{"compound": "CaRhSn3", "space_group": "I4mm, tetragonal", "method": "r2SCAN", "formation energy relative to the convex hull [meV/atom]": 76, "E_coh per atom [eV atom⁻¹]": 3.96, "Fermi-level density of states [per eV per atom]": 0.36, "γ_bare [mJ/(mol K²)]": 4.25, "ρ [g/cc]": 6.65, "energy of formation including the spin-orbit interaction [eV atom⁻¹]": -0.497}
{"compound": "AgCu3Ni2Sn2", "space_group": "R-3m, rhombohedral", "system": "(11-20)-oriented surface, 4.3 Å film", "method": "PBEsol+DMFT", "γel [mJ/(mol K²)]": 13.360}